According to DFT-r2SCAN, A15 Ta₃Sb(100) (terminated by half a plane of Ta over Ta₂Sb) has a γ_surf of 2.36 J/m^2.
According to DFT-r2SCAN, BaAl₂Si₂(103) (I4/mmm, #139) (terminated by Al over Si) has a γ_surf of 0.61 J/m^2.